First-principles data

## Ga2SbS4 (I4/m, tetragonal), (001) in-plane biaxial strain of +0.8%
LAK results
remark: doubtful: a missing or small moment may come from starting with too little spin, or none
DOS within ~0.2 eV of E_F: 0.676 states/eV per atom

## ZrPtAg (I4mm, tetragonal), keeping the TiPtAg lattice
GGA-PBEsol results
DOS within ~0.2 eV of E_F: 0.405 states/eV per atom
average Fermi velocity: 5.190 10⁵ m/s

## YNi3B2 (P6/mmm, hexagonal), keeping the YRh3B2 lattice
r2SCAN+rVV10 results
DOS within ~0.2 eV of E_F: 0.616 states/eV per atom
largest atomic spin magnetic moment: 0.000 μB

## RhPdZnAl (P4mm), on the lattice of RhPdZnGa
r²SCAN results
DOS within ~0.2 eV of E_F: 0.284 states/eV per atom
average Fermi velocity: 6.354 10⁵ m/s
Drude ħω_p (rms average over x, y and z): 5.441 eV
ħω_p,ab: 5.823 eV
intraband plasma frequency ω_p (E ∥ c): 4.582 eV
ρ_0λ averaged over transport directions: 14.04 10⁻¹⁶ Ω m²

## Zn4GaSi (Pmmm, orthorhombic), keeping the Zn4GaAl lattice
HSE results
DOS within ~0.2 eV of E_F: 0.273 states/eV per atom

## SrLaAgCu (F-43m, cubic)
HSE results
DOS within ~0.2 eV of E_F: 0.722 states/eV per atom
average Fermi velocity: 4.375 10⁵ m/s

## Ca3AlO (Pm-3m, cubic)
TM results
DOS within ~0.2 eV of E_F: 0.695 states/eV per atom

## Ti2AuB2 (Cmmm, orthorhombic)
HISS+SOC results
DOS within ~0.2 eV of E_F: 0.237 states/eV per atom

## CaAlF6 (Fm-3m, cubic), [111] axis strained by +1.5%, remaining dimensions unchanged
DFT-LDA results
DOS within ~0.2 eV of E_F: 1.297 states/eV per atom
strain energy: 0.413 meV atom⁻¹
stress along the uniaxial loading direction (positive for tension): 1.155 GPa

## SrCu2Ga3 (P6/mmm, hexagonal), keeping the SrPd2Ga3 lattice
r2SCAN+rVV10 results
DOS within ~0.2 eV of E_F: 0.285 states/eV per atom

## TaMo2C (P63/mmc, hexagonal)
WC results
DOS within ~0.2 eV of E_F: 0.756 states/eV per atom

## Sc2HfS4 (Cmmm, orthorhombic)
vdW-DF2 results
DOS within ~0.2 eV of E_F: 0.514 states/eV per atom